DFT results

LDA run on Fe₂PtNi (space group Pmmm) finished: unit cell volume (4 atoms) = 47.20 Å³
PET-OMat-S (machine-learned potential) run on TaAl₂ (space group P6₄22) finished: conventional cell volume = 151.3 Å³, number of atoms in the cell = 9
MEAM (force field) run on MnFe (space group Pm3̄m) finished: volume of the unit cell = 24.03 Å³, number of atoms in the cell = 2
PBEsol run on W₂CoB₂ (space group P4/mbm) finished: unit-cell volume (10 atoms) = 101.9 Å³
PBEsol run on NaAuH₂O₂ (space group Pm) finished: cell volume V (6 atoms) = 64.55 Å³
non-SCC DFTB (tight binding) run on silica (space group Cc) finished: cell volume = 343.3 Å³, number of atoms in the cell = 24
r2SCAN run on SrMgSi (space group Pnma) finished: cell volume = 303.4 Å³, number of formula units Z = 4
PBE run on manganese molybdate (space group Cmcm) finished: unit cell volume = 343.7 Å³, number of formula units Z = 4
PBEsol run on Hf₆C₂B (space group P3̄1c) finished: unit cell volume = 296.4 Å³, number of formula units Z = 2
r2SCAN run on MgSn₃ (space group P4/mmm) finished: volume of the unit cell = 101.8 Å³, number of formula units Z = 1
HSE06+D3(BJ) run on Sn₄Se₃S₅ (space group Cm) finished: unit-cell volume = 549.2 Å³, number of formula units Z = 2
PBEsol run on CaCrF6 (space group R-3m) finished: cell volume (hexagonal axes, 24 atoms) = 276.5 Å³, volume per atom = 11.52 Å³
MS-PBEl run on AuGaSe₂ (space group I4̄2d) finished: unit cell volume (16 atoms) = 395.9 Å³
revPBE run on MnSn2 (space group I4/mcm) finished: conventional cell volume (12 atoms) = 249.2 Å³
vdW-DF run on InSnCrF₆ (space group P3) finished: volume of the unit cell (Z = 1) = 161.2 Å³
rSCAN run on Sn₂Ge₅Si (space group P3m1) finished: unit-cell volume = 204.6 Å³, number of atoms in the cell = 8
PBE+U run on Ag₆CoO₄ (space group P6₃mc) finished: unit cell volume = 316.6 Å³, number of atoms in the cell = 22
r2SCAN+rVV10 run on In5P3S3 (space group Pmm2) finished: cell volume V = 288.5 Å³, number of formula units Z = 1, volume per atom = 26.23 Å³
r2SCAN run on VFe₄Au (space group F4̄3m) finished: unit cell volume (Z = 4) = 316.8 Å³, volume per atom = 13.20 Å³
PBEsol run on Ir4Co8NiPt (space group C2) (remark: doubtful: it relaxed to a cell whose proportions differ from the given one's by over 8%) finished: unit-cell volume (28 atoms) = 329.9 Å³, volume per atom = 11.78 Å³
PBEsol run on LiPtIn₂ (space group Fm3̄m) finished: unit-cell volume = 275.4 Å³, number of atoms in the cell = 16
r2SCAN run on Ta₄SiC (space group P2/m) finished: volume of the unit cell (6 atoms) = 95.45 Å³
HSE06 run on HfAuSn (space group F4̄3m) finished: unit cell volume (Z = 4) = 269.6 Å³
r2SCAN+rVV10 run on CuZr₄Te₈ (space group F4̄3m) finished: volume of the conventional unit cell = 1551 Å³, number of formula units Z = 4
PBEsol run on SrMgPdGe₂ (space group F222) finished: cell volume V (20 atoms) = 406.3 Å³
r2SCAN+rVV10 run on Sn5Te6 (space group R-3m) finished: unit-cell volume (hexagonal axes, Z = 3) = 1050 Å³
PBEsol run on Pt₃Au (space group Pm3̄m) finished: cell volume (4 atoms) = 61.89 Å³
PBEsol+D3 run on B₂NP (space group P4̄m2) finished: unit cell volume (Z = 1) = 34.15 Å³
r2SCAN+D3(BJ)-ATM run on LiBrF₄ (space group I4̄) finished: unit cell volume (Z = 2) = 175.5 Å³
PBEsol run on MgCu2GeTe2Se2 (space group Fmm2) finished: unit cell volume = 797.1 Å³, number of formula units Z = 4, volume per atom = 24.91 Å³
LDA run on In₅AlAs₆ (space group P3m1) finished: volume of the conventional unit cell = 319.7 Å³, number of atoms in the cell = 12
r2SCAN+rVV10 run on Na₃SbTe₃ (space group P31m) finished: unit-cell volume = 231.7 Å³, number of atoms in the cell = 7, volume per atom = 33.10 Å³